DFT (r2SCAN) predicts that TmCu4Ag in F-43m, No. 216 has a cell volume per atom of 14 Å^3/atom. DFT (r2SCAN) gives AgMn2S4 in Fd-3m a cell volume per atom of 19 Å^3/atom.